DFT results

compound; symmetry; method; result
BiMgLi; P6_3mc; DFT-LDA; "volume of the unit cell 146.1 Å³; number of formula units Z 2"
NbCo2NiSi5; P3m1; PET-MAD-S 1.6 (machine-learned potential); unit cell volume (Z = 1) 121.0 Å³
ordered K0.5Na0.5CuTe0.75Se0.25; Cm; GGA-PBEsol; "cell volume 589.3 Å³; number of atoms in the cell 24"
W5Ta5N12; P321; GGA-PBEsol; "cell volume 233.2 Å³; number of atoms in the cell 22; volume per atom 10.60 Å³"